DFT results

Cu₃AlSc₄ (No. 229) | PBE | unit cell volume (16 atoms) 287.6 Å³
Al₂GaP₃ (No. 156) | PBE+D3(BJ)-ATM+SOC | cell volume V (Z = 1) 121.8 Å³ | volume per atom 20.30 Å³
PdSr₃Na (No. 107) | r2SCAN | conventional cell volume (10 atoms) 437.3 Å³
SnTiNi₂ (No. 63) | r2SCAN | unit cell volume 228.8 Å³ | number of formula units Z 4 | volume per atom 14.30 Å³